Simulation summary

r²SCAN run on LaTiIr (P4/nmm) finished: energy above hull (E_hull) = 15 meV/atom, cohesive energy E_c = 5.97 eV atom⁻¹, electronic density of states at the Fermi level N(E_F) = 1.26 per eV per atom, γ_bare = 8.88 mJ/(mol K²), ρ = 9.40 g cm⁻³, SOC-corrected formation energy = -0.728 eV atom⁻¹
r²SCAN run on MnCr2Se2S2 (F-43m) finished: lattice vibrational entropy at 50 K = 14.0 J/(mol K), lattice vibrational entropy at 100 K = 55.3 J/(mol K), lattice vibrational entropy at 200 K = 137.2 J/(mol K), lattice vibrational entropy at 298 K = 198.1 J/(mol K), lattice vibrational entropy at 600 K = 314.3 J/(mol K), lattice vibrational entropy at 1000 K = 401.8 J/(mol K)
r²SCAN run on MgZr2Ir3 (P4/mmm) finished: energy above hull (E_hull) = 84 meV/atom, cohesive energy E_c = 6.54 eV atom⁻¹, electronic density of states at the Fermi level N(E_F) = 0.52 per eV per atom, γ_bare = 7.32 mJ/(mol K²), ρ = 12.81 g cm⁻³, SOC-corrected formation energy = -0.782 eV atom⁻¹
r²SCAN run on L12 ZrIr3 (Pm-3m) finished: constant-volume heat capacity at 50 K = 29.2 J/(mol K), constant-volume heat capacity at 100 K = 68.4 J/(mol K), constant-volume heat capacity at 200 K = 90.0 J/(mol K), constant-volume heat capacity at 298 K = 95.2 J/(mol K), constant-volume heat capacity at 600 K = 98.8 J/(mol K), constant-volume heat capacity at 1000 K = 99.2 J/(mol K)
r²SCAN run on Hf2N (P-3m1) finished: energy above hull (E_hull) = 0.0 meV/atom, cohesive energy E_c = 7.20 eV atom⁻¹, electronic density of states at the Fermi level N(E_F) = 0.71 per eV per atom, γ_bare = 5.01 mJ/(mol K²), ρ = 13.25 g cm⁻³, SOC-corrected formation energy = -1.365 eV atom⁻¹
PBEsol+DMFT run on Ti6In2N, thin (111)-oriented layer, about 10 Å thick (on the ordered crystal's own axes), with Al for the outermost In finished: linear specific heat coefficient γ = 53.919 mJ/(mol K²)
r²SCAN run on LaCuGe3 (Cmmm) finished: energy above hull (E_hull) = 58 meV/atom, cohesive energy E_c = 4.38 eV atom⁻¹, electronic density of states at the Fermi level N(E_F) = 0.30 per eV per atom, γ_bare = 3.55 mJ/(mol K²), ρ = 6.93 g cm⁻³
PBEsol+DMFT run on TiVSi (P4/nmm) finished: linear specific heat coefficient γ = 5.220 mJ/(mol K²)
r²SCAN+U run on ZnMoO2 (R-3m) finished: energy above hull (E_hull) = 293 meV/atom, electronic density of states at the Fermi level N(E_F) = 0.15 per eV per atom, γ_bare = 1.44 mJ/(mol K²), ρ = 5.97 g cm⁻³
r²SCAN run on η-Zr3V3N finished: energy above hull (E_hull) = 16 meV/atom, cohesive energy E_c = 5.70 eV atom⁻¹, electronic density of states at the Fermi level N(E_F) = 0.81 per eV per atom, γ_bare = 13.30 mJ/(mol K²), ρ = 6.48 g cm⁻³
r²SCAN run on Zr3TaRu4 (Pmmm) finished: energy above hull (E_hull) = 22 meV/atom, cohesive energy E_c = 6.90 eV atom⁻¹, electronic density of states at the Fermi level N(E_F) = 0.48 per eV per atom, γ_bare = 8.96 mJ/(mol K²), ρ = 10.57 g cm⁻³, SOC-corrected formation energy = -0.627 eV atom⁻¹
PBEsol+DMFT run on ReCo2Ge (Fm-3m), on the lattice of MnCo2Ge finished: linear specific heat coefficient γ = 18.772 mJ/(mol K²)
r²SCAN run on Ba4InIr3O12 (C2/m) finished: energy above hull (E_hull) = 0.0 meV/atom, cohesive energy E_c = 5.25 eV atom⁻¹, electronic density of states at the Fermi level N(E_F) = 0.29 per eV per atom, γ_bare = 13.4 mJ/(mol K²), ρ = 8.34 g cm⁻³, SOC-corrected formation energy = -1.972 eV atom⁻¹
PBEsol+DMFT run on CoPt (I41/amd), (001) surface, 9.4 Å film finished: linear specific heat coefficient γ = 36.86 mJ/(mol K²)
r²SCAN+rVV10 run on amorphous Zn20.4Si12.5In8.7O58.4 (remark: a learned potential made the glass) finished: S_vib(300 K) = 2.42 k_B per atom, zero-point vibrational energy = 75.0 meV/atom
PET-OMAD-S (machine-learned potential) run on MgLuNO (P4/mmm) finished: lowest zone-center optical phonon frequency (negative if imaginary) = 175.8 cm^-1, directionally averaged linear coefficient of thermal expansion (CTE) at room temperature = 8.288 ppm/°C, α_⊥c(300 K) = 7.236 ppm/°C, CTE ∥ c at room temperature = 10.39 ppm/°C, average Grüneisen parameter at room temperature = 1.586, C_p at room temperature = 82.28 J/(mol K)
r²SCAN+U run on Rb2NiO2 (I4/mmm) finished: constant-volume heat capacity at 50 K = 50.0 J/(mol K), constant-volume heat capacity at 100 K = 82.5 J/(mol K), constant-volume heat capacity at 200 K = 102.0 J/(mol K), constant-volume heat capacity at 298 K = 110.0 J/(mol K), constant-volume heat capacity at 600 K = 119.5 J/(mol K), constant-volume heat capacity at 1000 K = 122.5 J/(mol K)
r²SCAN run on CaNi3Si2 (P6/mmm) finished: energy above hull (E_hull) = 21 meV/atom, cohesive energy E_c = 4.82 eV atom⁻¹, electronic density of states at the Fermi level N(E_F) = 0.66 per eV per atom, γ_bare = 9.30 mJ/(mol K²), ρ = 5.46 g cm⁻³
r²SCAN run on Lu2Si2O7 (P43212) finished: lattice vibrational entropy at 50 K = 11 J/(mol K), lattice vibrational entropy at 100 K = 45 J/(mol K), lattice vibrational entropy at 200 K = 120 J/(mol K), lattice vibrational entropy at 298 K = 187 J/(mol K), lattice vibrational entropy at 600 K = 339 J/(mol K), lattice vibrational entropy at 1000 K = 468 J/(mol K)
r²SCAN+rVV10 run on HgSnS (Cmcm) finished: energy above hull (E_hull) = 83 meV/atom, cohesive energy E_c = 2.69 eV atom⁻¹, electronic density of states at the Fermi level N(E_F) = 0.07 per eV per atom, γ_bare = 0.51 mJ/(mol K²), ρ = 7.42 g cm⁻³, SOC-corrected formation energy = -0.246 eV atom⁻¹
r²SCAN run on PbPa2F11 (Ibam) finished: energy above hull (E_hull) = 25 meV/atom, cohesive energy E_c = 5.57 eV atom⁻¹, electronic density of states at the Fermi level N(E_F) = 0.56 per eV per atom, γ_bare = 18.5 mJ/(mol K²), ρ = 5.52 g cm⁻³, SOC-corrected formation energy = -3.749 eV atom⁻¹
r²SCAN run on antiperovskite Nd3InC finished: energy above hull (E_hull) = 0.0 meV/atom, electronic density of states at the Fermi level N(E_F) = 0.30 per eV per atom, γ_bare = 3.50 mJ/(mol K²), ρ = 6.87 g cm⁻³
r²SCAN+rVV10 run on Rb2InBiH (P21/m) finished: energy above hull (E_hull) = 59 meV/atom, cohesive energy E_c = 2.16 eV atom⁻¹, electronic density of states at the Fermi level N(E_F) = 0.10 per eV per atom, γ_bare = 1.25 mJ/(mol K²), ρ = 5.06 g cm⁻³, SOC-corrected formation energy = -0.320 eV atom⁻¹
r²SCAN+U+rVV10 run on TlBaCu2Cl6 (C2/c) finished: energy above hull (E_hull) = 93 meV/atom, electronic density of states at the Fermi level N(E_F) = 0.11 per eV per atom, γ_bare = 2.6 mJ/(mol K²), ρ = 4.05 g cm⁻³, SOC-corrected formation energy = -1.385 eV atom⁻¹
PBEsol+DMFT run on Hf2PdTe6 (R-3) finished: linear specific heat coefficient γ = 7.875 mJ/(mol K²)
r²SCAN run on La3PdCu2In3 (P-62m) finished: energy above hull (E_hull) = 31 meV/atom, cohesive energy E_c = 4.01 eV atom⁻¹, electronic density of states at the Fermi level N(E_F) = 0.59 per eV per atom, γ_bare = 12.51 mJ/(mol K²), ρ = 7.69 g cm⁻³
PBEsol+DMFT run on WRu4Al3 (I4/mmm) finished: linear specific heat coefficient γ = 5.712 mJ/(mol K²)
PBEsol+DMFT run on Ta5Mo (Cmmm) finished: linear specific heat coefficient γ = 15.840 mJ/(mol K²)
r²SCAN, harmonic, at constant volume run on Y3InO6 (R-3) finished: harmonic phonon specific heat C_ph at 298 K using the r2SCAN functional = 201 J/(mol K)
r²SCAN run on CaAuGa4 (Cmcm) finished: energy above hull (E_hull) = 70 meV/atom, cohesive energy E_c = 3.21 eV atom⁻¹, electronic density of states at the Fermi level N(E_F) = 0.22 per eV per atom, γ_bare = 3.06 mJ/(mol K²), ρ = 7.45 g cm⁻³, SOC-corrected formation energy = -0.413 eV atom⁻¹
r²SCAN run on LaRhIn2 (Cmcm) finished: energy above hull (E_hull) = 0.0 meV/atom, cohesive energy E_c = 4.31 eV atom⁻¹, electronic density of states at the Fermi level N(E_F) = 0.40 per eV per atom, γ_bare = 3.76 mJ/(mol K²), ρ = 8.42 g cm⁻³
r²SCAN+rVV10 run on amorphous Sn13.4In11.3Si10.6O64.8 (remark: a learned potential made the glass) finished: S_vib(300 K) = 2.27 k_B per atom, zero-point vibrational energy = 77.3 meV/atom